{"formula": "Li2ZrN2", "sg": "P-3m1", "xc": "GGA-PBEsol", "cell volume (5 atoms) [Å³]": 49.92}
{"formula": "BrNTi2", "sg": "P-6m2", "xc": "GGA-PBEsol", "cell volume (Z = 1) [Å³]": 52.56}
{"formula": "BrCuLuN", "sg": "P3m1", "xc": "revPBE", "unit cell volume [Å³]": 77.99, "number of formula units Z": 1, "volume per atom [Å³]": 19.50}
{"formula": "MoNb15", "sg": "Cmmm", "xc": "r2SCAN meta-GGA", "unit-cell volume [Å³]": 569.5, "number of formula units Z": 2}
{"formula": "Au2Ca2Ga", "sg": "C2/m", "xc": "PET-OMat-S (machine-learned potential)", "unit cell volume [Å³]": 238.5, "number of atoms in the cell": 10}
{"formula": "Ga2Mg", "sg": "P6_3/mmc", "xc": "r2SCAN meta-GGA", "unit cell volume [Å³]": 110.1, "number of formula units Z": 2}
{"formula": "SiC2N4", "sg": "Pn-3m", "xc": "r2SCAN+rVV10", "volume of the conventional unit cell (Z = 2) [Å³]": 292.6}
{"formula": "Ga2InPSb2", "sg": "Imm2", "xc": "r2SCAN meta-GGA", "cell volume (Z = 2) [Å³]": 333.0}
{"formula": "In4Li5", "sg": "P-3m1", "xc": "r2SCAN meta-GGA", "unit cell volume [Å³]": 173.7, "number of atoms in the cell": 9}
{"formula": "rock-salt INa", "xc": "GGA-PBE", "unit cell volume [Å³]": 278.5, "number of atoms in the cell": 8, "volume per atom [Å³]": 34.81}
{"formula": "Ac5Si3", "sg": "P6_3/mcm", "xc": "r2SCAN meta-GGA", "unit cell volume (16 atoms) [Å³]": 548.5}
{"formula": "rock-salt BaTe", "sg": "Fm-3m", "xc": "optB88-vdW", "volume of the conventional unit cell (8 atoms) [Å³]": 347.2}
{"formula": "Cs2AuBi", "sg": "P-3m1", "xc": "r2SCAN+rVV10", "conventional cell volume (4 atoms) [Å³]": 188.0}
{"formula": "Ir4MgY", "sg": "F-43m", "xc": "rVV10", "unit-cell volume [Å³]": 431.6, "number of formula units Z": 4, "volume per atom [Å³]": 17.98}
{"formula": "AgBr6K2Rh", "sg": "P-3m1", "xc": "r2SCAN+rVV10", "unit cell volume (10 atoms) [Å³]": 303.7, "volume per atom [Å³]": 30.37}
{"formula": "Li3Mn2In3O8", "sg": "R3m", "xc": "r2SCAN+U", "volume of the unit cell (hexagonal axes) [Å³]": 549.6, "number of atoms in the cell": 48}